{"compound": "La2N4Sr3", "space_group": "C2/m", "method": "r²SCAN", "elastic stiffness constant C11 [GPa]": 98.2, "elastic stiffness constant C12 [GPa]": 19.0, "elastic stiffness constant C13 [GPa]": 36.7, "elastic stiffness constant C22 [GPa]": 117, "elastic stiffness constant C23 [GPa]": 33.4, "elastic stiffness constant C33 [GPa]": 90.5}
{"compound": "AsP3Se4Y8", "space_group": "R-3m", "method": "r²SCAN", "elastic stiffness constant C11 [GPa]": 157, "elastic stiffness constant C12 [GPa]": 41.7, "elastic stiffness constant C13 [GPa]": 55.8, "elastic stiffness constant C33 [GPa]": 134, "elastic stiffness constant C44 [GPa]": 69.6, "elastic stiffness constant C14 [GPa]": -21.1}